compound; space group; method; electronic heat capacity coefficient γ [mJ/(mol K²)]
TiTa2NiSi4; Pm; PBEsol+DMFT; 5.960